Simulation summary

Formula & Space group & Case & Functional & Result \\
\hline
rhombohedral ordered Cd0.6Zn0.4Se0.2Te0.8 & R3m, No. 160 & - & PBEsol & hole mass (harmonic mean over directions) 0.154 m_e; shear modulus (Hill average) 17.50 GPa; Young's modulus (Hill average) 46.60 GPa; elastic constant C11 72.55 GPa; elastic constant C12 33.26 GPa \\
B1 yttrium nitride & - & +0.5% biaxial strain in the (001) plane & HISS & lowest optical phonon at the zone centre (negative if imaginary) 226.8 cm⁻¹ \\
SrReH9 & P63/mmc & - & HSE06 & computed band gap 4.9 eV \\
orthorhombic thallium cadmium chloride & Pnma, No. 62 & positive charge carriers (holes) & r²SCAN + SOC & highest power factor over relaxation time (300 K) 8.2 ×10¹⁰ W/(m K² s); highest power factor over relaxation time (600 K) 16 ×10¹⁰ W/(m K² s); highest power factor over relaxation time (900 K) 21 ×10¹⁰ W/(m K² s) \\
Cu2HfSSe2 & C2/m & -1.2% uniaxial strain along [010] & BEEF-vdW & computed smallest direct gap 0.724 eV \\
tetragonal Ge4HfMn2O12 & P4/nbm, No. 125 & - & r²SCAN+U & electron mass (in the ab plane) 0.39 m_e; electron mass (along c) 0.40 m_e \\
Y6SnSe2S3 & C2/m & - & r2SCAN & shear modulus 48.4 GPa; Young's modulus 121 GPa; Poisson ratio 0.25; density 5.32 g/cm³; hydrostatic bulk modulus 82.3 GPa; universal anisotropy index 1.2 \\
trigonal F6FeNaNi & P-31c, No. 163 & - & r²SCAN+U & shear modulus 24.3 GPa; Young's modulus 62.4 GPa; Poisson ratio 0.28; density 3.68 g/cm³; hydrostatic bulk modulus 41.3 GPa; universal anisotropy index 0.87 \\